Calculated properties

IrLi4O5 (I4/m, tetragonal)
functional: DFT (PBE)
cell volume V (20 atoms): 189.8 Å³

Hg2ZnSSe2 (Cmc2_1, orthorhombic)
functional: PET-MAD-S 1.6+D3(BJ) (machine-learned potential)
volume of the unit cell (Z = 4): 611.2 Å³

Co2Mn3O5 (R-3m, rhombohedral)
functional: rigid-ion Morse (force field)
volume of the conventional unit cell (hexagonal axes, Z = 3): 311.1 Å³
volume per atom: 10.37 Å³

HfTi3Se8 (C2/m)
functional: DFT (PBEsol)
cell volume V: 517.1 Å³
number of formula units Z: 2
volume per atom: 21.55 Å³

Nb4CrFeB4 (P4/m)
functional: DFT-LDA
unit-cell volume (10 atoms): 109.2 Å³

In2Zn2CuLi3 (I-4m2, tetragonal)
functional: r2SCAN meta-GGA
volume of the conventional unit cell: 256.0 Å³
number of atoms in the cell: 16

CdZn2Sr3Ba3Ge3 (Imm2, orthorhombic)
functional: DFT (PBEsol)
unit-cell volume: 717.2 Å³
number of atoms in the cell: 24

SrPbCuO2F2 (Cmcm)
functional: r2SCAN meta-GGA
conventional cell volume: 412.6 Å³
number of atoms in the cell: 28

Fe3Si (Pm-3m, cubic)
functional: r2SCAN meta-GGA
unit-cell volume (4 atoms): 46.52 Å³

CsCl-type TlBr (Pm-3m, cubic)
functional: rev-vdW-DF2
unit-cell volume: 62.78 Å³
number of formula units Z: 1

Zn2CuNiSb (P3m1, trigonal)
functional: r2SCAN+rVV10
cell volume V (5 atoms): 77.05 Å³
volume per atom: 15.41 Å³

Al4Ni2PtCo (I4/mmm, tetragonal)
functional: DFT (PBE)
unit-cell volume: 204.6 Å³
number of atoms in the cell: 16